Calculated properties

Calculations on HfZr2Ni [P4/mmm, tetragonal] (in the unit cell of HfZr2Pd) with r²SCAN yield a wavenumber of the lowest-lying optical phonon at the Brillouin zone centre (negative if imaginary) of 92.13 cm⁻¹.

With r2SCAN+rVV10, we obtain for C13H9BF2N2S [Cc] a b-axis hole effective mass of 4.2 m0 and a hole effective mass along c of 13 m0.